First-principles data

formula, space group, theory, result
YCo, Cmcm, r2SCAN, density of states within about 0.2 eV of the Fermi energy 0.993 states/eV per atom; average electron speed at the Fermi level 1.815 10⁵ m/s; Voigt–Reuss–Hill shear modulus 25.31 GPa; polycrystalline Young's modulus (Hill) 68.42 GPa; Hill-averaged Poisson ratio 0.352; longitudinal sound velocity vl (polycrystalline) 4.261 km/s
tetragonal Mn3Pd12Ag, "P4/mmm, #123", r2SCAN, compression modulus 161 GPa